| Crystal | Space group | Method | Remark | Result |
|---|---|---|---|---|
| MoSnS2Te2 | P-3m1 | r2SCAN+rVV10 | doubtful: the cell's symmetry or starting geometry may have kept it from a lower structure | unit cell volume 141.2 Å³; number of formula units Z 1 |
| epsilon-InSe | P-6m2 | revPBE+D3(BJ) | - | unit-cell volume 230.5 Å³; number of formula units Z 4 |
| Zn4SeSTe2 | Aem2 | Stillinger-Weber (force field) | - | unit cell volume 795.1 Å³; number of atoms in the cell 32 |
| CaAs2O4 | I4/mmm | PBEsol | - | cell volume 179.1 Å³; number of formula units Z 2; volume per atom 12.79 Å³ |
| Hg5S3SeTe | R3m | PBEsol | - | conventional cell volume (hexagonal axes) 837.6 Å³; number of formula units Z 3; volume per atom 27.92 Å³ |
| Ga2AlBN4 | Cm | PBE | - | cell volume (Z = 2) 159.0 Å³; volume per atom 9.939 Å³ |
| Rh3TiTe6 | C2/m | r2SCAN+rVV10 | - | unit-cell volume 473.0 Å³; number of formula units Z 2 |
| Cs2ScInI6 | Fm-3m | PET-MAD-S 1.6 (machine-learned potential) | - | volume of the conventional unit cell 1858 Å³; number of formula units Z 4 |
| Pd5Zn2P | Pbam | r²SCAN | - | unit cell volume 228.2 Å³; number of formula units Z 2; volume per atom 14.26 Å³ |
| LiMgZrAl | F-43m | r²SCAN | - | unit cell volume 304.0 Å³; number of atoms in the cell 16 |
| MnReGa2Si2 | Imma | HISS | - | cell volume V (24 atoms) 306.6 Å³ |
| MgZnSi2O6 | P21/c | r²SCAN | - | volume of the conventional unit cell 421.2 Å³; number of atoms in the cell 40; volume per atom 10.53 Å³ |
| Cu2FeCl4 | I-42m | BEEF-vdW | - | conventional cell volume (Z = 2) 329.1 Å³ |
| NiCr(BO3)2 | P1 | r2SCAN+U | - | cell volume V 93.50 Å³; number of atoms in the cell 10; volume per atom 9.350 Å³ |
| NiGe | Pm-3m | r²SCAN | - | unit-cell volume 25.30 Å³; number of atoms in the cell 2 |
| CuBrCl | P2/m | rVV10 | - | volume of the unit cell 142.0 Å³; number of atoms in the cell 6; volume per atom 23.67 Å³ |
| Y4PdPtAl2 | Pmm2 | PET-OMat-S (machine-learned potential) | - | cell volume (Z = 1) 189.6 Å³ |
| Fe2Pd | Fd-3m | r²SCAN | - | cell volume 313.2 Å³; number of formula units Z 8 |
| CaMnTi2O6 | P42mc | r2SCAN+U | - | unit cell volume (Z = 4) 432.0 Å³ |
| AgPtCuAl | Pmmm | OFR2 | - | cell volume V (4 atoms) 56.82 Å³; volume per atom 14.20 Å³ |
| ZrRhPdAl | F-43m | r²SCAN | - | cell volume 257.7 Å³; number of formula units Z 4 |
| SrPbTi2O6 | P4/mmm | r²SCAN | - | unit cell volume 120.6 Å³; number of formula units Z 1; volume per atom 12.06 Å³ |
| 6H-CdI2 | P3m1 | PET-OMAD-S+D3(BJ) (machine-learned potential) | - | unit-cell volume (Z = 3) 290.7 Å³ |
| CoNiAl2 | Pmm2 | PET-MAD-S 1.6 (machine-learned potential) | - | unit cell volume (4 atoms) 48.09 Å³ |